crystal & space group & system & method & remark & result \\
\hline
kotulskite (palladium monotelluride) & - & -2.25% axial strain along [0001] at fixed cross-section & PET-OMat-S (machine-learned potential) & - & lowest zone-center optical phonon frequency (negative if imaginary) 68.46 cm^-1 \\
Hf (0001) deposited on Nb$_2$O$_5$ (100) & - & - & r2SCAN+rVV10 & this method failed a lab check: work of separation & work of separation per unit area 4.76 J m-2 \\
SnMg$_2$N & No. 166 & - & DFT (r2SCAN) & - & bare conduction-electron plasma energy E$_p$ 6.03 eV; minimum unscreened ħω_p over polarizations 2.34 eV; lowest plasmon energy 13.46 eV; Q$_{LSP}$ (−ε′/ε″) at 633 nm 1.1; α$_s$ (opaque sample) 37 % \\
Nb$_{14}$PtV & P4/mmm & - & DFT (r2SCAN) & - & ΔH$_f$ -0.12 eV/atom \\
Ga$_2$Pd$_8$S & No. 12 & - & DFT (r2SCAN) & - & N(E$_F$) 0.39 per eV per atom \\
Ga$_2$InRh$_5$Ca$_2$ & No. 127 & - & DFT (r2SCAN) & - & magnitude of the In quadrupole coupling constant 73.7 MHz; In NQR frequency ν$_{NQR}$ (highest line) 12.3 MHz; V$_{zz}$ at the Ga nucleus 2.24 ×10²¹ V/m²; Ga quadrupolar asymmetry parameter η$_Q$ 0.33; magnitude of the Ga quadrupole coupling constant 9.26 MHz; Ga NQR frequency ν$_{NQR}$ (highest line) 4.71 MHz \\
PtNi$_4$U & No. 216 & - & r2SCAN, with independent particles & - & extinction coefficient k of the film at 365 nm 3.05; film refractive index at 365 nm 2.29 \\
AlMg$_2$NaS$_4$ & No. 121 & - & hybrid DFT (HSE06) & - & lowest zone-center optical phonon frequency (negative if imaginary) 115.2 cm^-1 \\